Computed values

Formula, Symmetry, Theory, Result
NiMnS4, C2/m, hybrid DFT (HSE06), calculated bandgap energy 0.00 eV
Zn4B6O12Se, I-43m, DFT (r2SCAN), average second-order on-site IFC of Zn atoms 187 N/m; average second-order on-site IFC of B atoms 478 N/m; average second-order on-site IFC of O atoms 397 N/m; average second-order on-site IFC of Se atoms 186 N/m